Calculated properties

At the DFT (r2SCAN) level, La2Pt3AgGe4 (P-4m2) shows a mean Bader charge (La) of 1.64 e, a mean Bader charge (Pt) of -1.19 e, a mean Bader charge (Ag) of -0.26 e and a mean Bader charge (Ge) of 0.14 e.